DFT results

## Au3Mg2Sc [P-3m1]
DFT (r2SCAN) results
mean Bader charge on scandium atoms: 1.66 e
mean Bader charge on magnesium atoms: 1.61 e
mean Bader charge on gold atoms: -1.63 e

## SnKPS4 [P21/c]
DFT (r2SCAN) results
Vzz(K): 0.95 ×10²¹ V/m²
quadrupole asymmetry parameter for potassium: 0.51
size of the K NMR quadrupolar coupling CQ: 1.39 MHz
highest pure quadrupole resonance frequency of potassium: 0.725 MHz
Vzz(Sn): -7.92 ×10²¹ V/m²
quadrupole asymmetry parameter for tin: 0.23

## TiNbMoCu [F-43m]
AM05 results
mean atomic volume: 15.2 Å³/atom

## Ru2MnBa3O9 [P-3m1]
r²SCAN+U shifted to the HSE06 gap results
calculated blueshift of the absorption onset from the bandgap: 0.13 eV
energy at which direct absorption first reaches 10 per micrometre: 2.44 eV
absorption coefficient at 589 nm from direct transitions: 2.4 per μm
η_max of an ideal 0.5 μm thick solar cell (direct transitions only): 20.2 %

## Fe5Si3(211) [Im-3m], outermost layer a half-occupied layer of Fe2Si2, subsurface Fe3Si
DFT (r2SCAN) results
local magnetic moment of the topmost Fe atoms: 2.55 μB

## GaInNi2 [P63/mmc]
DFT (r2SCAN) results
Ga 4s electron count per atom (filled states): 1.2
gallium 4s band centre (filled states only, Fermi level at zero): -6.86 eV
Ga 4p electron count per atom (filled states): 2.3
gallium 4p band centre (filled states only, Fermi level at zero): -4.07 eV

## Ga6Ag2Mg [P6/mmm]
DFT (r2SCAN) results
energy width ΔE of the hyperbolic window: 0.00 eV
average imaginary part of the interband relative permittivity (800–2500 nm): 56

## Al6Sr4O12Se [I-43m], evaluated at temperature T = 300 K
DFT (r2SCAN) results
phonon frequency below which 50% of the heat is carried: 98 1/cm
phonon frequency below which 90% of the heat is carried: 485 1/cm

## PrAsSe(100) [P4/nmm], outermost layer PrAsSe, subsurface PrAsSe
DFT (r2SCAN) results
E_vac − EF: 4.36 eV

## Mg2ZrRh [P4mm]
DFT (r2SCAN) results
DOS within ~0.2 eV of EF: 0.657 states/eV per atom
Fermi-surface average of vF: 2.993 10⁵ m/s

## WN(0001)/PrMg(111) interface, lattice match 3
r²SCAN+rVV10 results
work per unit area to separate the interface into two free surfaces: 4.63 J/m2
minimum atom–atom distance between film and substrate: 2.14 Å
contact potential difference Φ(WN) − Φ(PrMg): 3.85 eV

## Zr2V3Mo [R-3m]
DFT (r2SCAN) results
ratio of absorption cross-section to particle volume for a small sphere suspended in water at wavelengths of 400 to 700 nm: 10 μm²/μm³
ratio of absorption cross-section to particle volume for a small sphere suspended in water at wavelengths of 700 to 1350 nm: 3.6 μm²/μm³

## GeB4O7 [Pmn21], electrons
r²SCAN with spin–orbit coupling results
thermoelectric power (TEP) at 900 K with doping of 1e+18 per cubic centimetre: -622 μV K⁻¹
thermoelectric power (TEP) at 900 K with doping of 1e+19 per cubic centimetre: -425 μV K⁻¹
thermoelectric power (TEP) at 900 K with doping of 1e+20 per cubic centimetre: -232 μV K⁻¹
thermoelectric power (TEP) at 900 K with doping of 1e+21 per cubic centimetre: -79 μV K⁻¹

## CrB-type YSi [Cmcm], +1.6% uniaxial strain along [100], other dimensions held
r²SCAN+D3(BJ)-ATM results
DOS within ~0.2 eV of EF: 0.475 states/eV per atom
Fermi-surface average of vF: 4.789 10⁵ m/s
total energy per atom referenced to zero strain: 2.971 meV atom⁻¹
uniaxial stress (tension positive): 2.743 GPa

## SnCo [Pm-3m]
r²SCAN+SOC results
net magnetization: 0.50 μ_B/atom

## BeZnTe2 [Pmn21]
WC results
directionally averaged hole effective mass (harmonic mean): 0.284 m₀

## AlSb(110)/MgS(100) interface, lattice match 2
r²SCAN+rVV10 with HSE06 band edges results
VBO (AlSb − MgS): 2.28 eV
CBO (AlSb − MgS): 0.00401 eV

## potassium tetrachloropalladate (K2PdCl4) [P4/mmm]
r²SCAN with spin–orbit coupling results
undoped electrical conductivity over relaxation time at 900 K: 0.00064 ×10¹⁸ per Ω m s

## GaCuLa [C2/m]
DFT (r2SCAN) results
mean Bader charge on lanthanum atoms: 1.38 e
mean Bader charge on copper atoms: -0.69 e
mean Bader charge on gallium atoms: -0.70 e

## bixbyite indium(III) oxide, Va_O-mediated N_O diffusion, q = +1
RPA+ on r²SCAN's orbitals results
remark: this method missed its lab check
3D migration barrier: 1.67 eV

## InVSc2C [P4/mmm]
DFT (r2SCAN) results
Drude plasma frequency: 2.16 eV
root-mean-square Fermi velocity: 3.32 ×10⁵ m/s
ρ0 × λ: 37.3 ×10⁻¹⁶ Ω m²
ħω_p,min: 2.07 eV
maximum plasma energy ħω_p: 2.34 eV
ρλ product along the best axis: 33.4 ×10⁻¹⁶ Ω m²

## Fm-3m TaN(100) on Fm-3m KCl(100)
r²SCAN+rVV10 results
remark: this method failed a lab check: work of separation
work per unit area to separate the interface into two free surfaces: 0.464 J/m2

## Sn2Cs2SeS2 [C2/m]
r²SCAN with spin–orbit coupling results
r2SCAN Eg w/ SOC: 0.72 eV

## Pd8Te [I4/mmm], uniaxial [001] strain of -2%
PET-OMat-S (machine-learned potential) results
frequency of the lowest Γ-point optical mode (negative values denote imaginary frequencies): 68.76 1/cm

## BiAu2In [Pm], under 2 GPa
DFT (r2SCAN) results
frequency of the lowest Γ-point optical mode (negative values denote imaginary frequencies): 27.19 1/cm

## Ti2Ge [I4/mcm], Al_Ge center, sublattice concentration 1/8
PBEsol+DMFT results
maximum PM-phase persistent d-shell moment: 0.063 μB
largest unscreened (instantaneous) d-shell local moment: 1.653 μB

## Al3Cu2 [P-3m1]
PBEsol+D3(BJ) results
mean atomic volume: 14.0 Å³/atom

## Cd2BaP2 [P-3m1]
r²SCAN+rVV10 results
average vibrational frequency of the barium atoms: 91 1/cm
average vibrational frequency of the cadmium atoms: 95 1/cm
average vibrational frequency of the phosphorus atoms: 238 1/cm

## ferroelectric orthorhombic hafnia, F_O–O_i
hybrid DFT (HSE06) results
remark: the host may rearrange around F_O–O_i(+1); F_O–O_i(-1) has rearranged away from the named sites
(1-/1+) charge transition level above the VBM: 1.90 eV
(1-/1+) charge transition level below the CBM: 4.19 eV

## YPd2Au8 [C2/m]
DFT (r2SCAN) results
calculated bandgap: 0.00 eV

## Mg5CaP4 [P-3m1], evaluated at temperature T = 600 K
DFT (r2SCAN) results
phonon thermal conductivity (κph): 1.6 W m-1 K-1
kL (no isotope scattering): 1.6 W m-1 K-1
lattice thermal conductivity including grain-boundary scattering (100 nm grains): 1.4 W m-1 K-1
lattice heat diffusivity: 0.80 mm²/s
isochoric heat capacity Cv: 1.96 MJ/(m³ K)
heat-capacity-weighted anharmonic linewidth-to-frequency ratio in percent: 7.1

## Al2MnSe2S2 [C2]
DFT (r2SCAN) results
separation of the two highest valence bands in the VBM spin channel: 0.13 eV